LDA predicts that TiCd2Sn [P4/mmm] has a lowest optical-branch frequency at the BZ center (negative for an imaginary mode) of 104.5 cm⁻¹.